First-principles data

| compound | symmetry | theory | remark | result |
|---|---|---|---|---|
| Ag₂ZnSiTe₄ | Fmm2 | PBEsol | - | volume of the conventional unit cell 931.1 Å³; number of formula units Z 4 |
| VTi₃C₂Si₂ | Pmm2 | HSE06 | - | conventional cell volume 104.3 Å³; number of formula units Z 1 |
| cubic BaTiO₃ | - | PBEsol | - | unit-cell volume (Z = 1) 62.67 Å³ |
| Co2NiCu2 | R3m | PBEsol | - | cell volume V (hexagonal axes, 15 atoms) 160.9 Å³ |
| La₄Pt₂Pd₂As₃P | Imm2 | PBEsol | - | cell volume 515.1 Å³; number of formula units Z 2; volume per atom 21.46 Å³ |
| Ca4SeTe3 | Cmmm | PBEsol | - | unit cell volume 474.5 Å³; number of formula units Z 2 |
| Al4B3N6P | R3m | r²SCAN | - | unit cell volume (hexagonal axes, 42 atoms) 395.7 Å³; volume per atom 9.420 Å³ |
| delafossite PdCoO₂ | R3̄m | HSE12s | - | volume of the conventional unit cell (hexagonal axes) 120.6 Å³; number of atoms in the cell 12; volume per atom 10.05 Å³ |
| zircon-type ErCrO₄ | - | r2SCAN+U | - | unit cell volume 307.4 Å³; number of atoms in the cell 24 |
| Pb₇S₂Se₂Te₃ | R3̄m | PBEsol | - | volume of the unit cell (hexagonal axes, Z = 3) 1243 Å³ |
| La₂YIn₃Se₆ | C2/m | r²SCAN | - | conventional cell volume 739.0 Å³; number of formula units Z 2 |
| ZrO₂ | Pca2₁ | HSEsol | - | unit cell volume (Z = 4) 132.6 Å³ |
| Zr₈CoNi₅Pd₃Pb₈ | R3m | PBEsol | - | volume of the conventional unit cell (hexagonal axes, 75 atoms) 1474 Å³; volume per atom 19.66 Å³ |
| ordered Ga₀.₈Al₀.₂Sb₀.₂As₀.₈ | R3m | MACE-MPA-0 (machine-learned potential) | - | unit cell volume (hexagonal axes, 30 atoms) 741.7 Å³ |
| Sb₂S₂Te | I4₁md | MACE-MPA-0 (machine-learned potential) | doubtful: it relaxed to a cell whose proportions differ from the given one's by over 8% | cell volume (Z = 4) 696.4 Å³ |
| Sr₂Ge | P6₃/mmc | r²SCAN | - | unit cell volume 192.8 Å³; number of atoms in the cell 6 |
| Cu₂IrZn | P4/mmm | HSE03 | - | volume of the conventional unit cell 51.52 Å³; number of formula units Z 1; volume per atom 12.88 Å³ |
| TiMn₂ | P6₃/mmc | r²SCAN | - | unit cell volume (Z = 4) 170.3 Å³ |
| CdAl₂C | P6₃/mmc | r2SCAN+D4 | - | unit cell volume 113.9 Å³; number of atoms in the cell 8 |
| K₂Pd₂Sn | R3̄m | r2SCAN+rVV10 | - | unit cell volume (hexagonal axes) 553.0 Å³; number of atoms in the cell 15 |
| AgTa₂Se₄ | Pmm2 | r²SCAN | - | volume of the unit cell (7 atoms) 169.8 Å³; volume per atom 24.26 Å³ |
| Ga₂Al₂B₃P₇ | I4̄m2 | r2SCAN+D3(BJ)-ATM | - | unit-cell volume 454.8 Å³; number of formula units Z 2 |
| La₂FeAlO₆ | P4/mmm | MACE-MPA-0 (machine-learned potential) | - | volume of the conventional unit cell (Z = 1) 116.7 Å³ |
| Fe₂₁In₂P₆ | Fm3̄m | PBE | - | unit cell volume 1422 Å³; number of formula units Z 4 |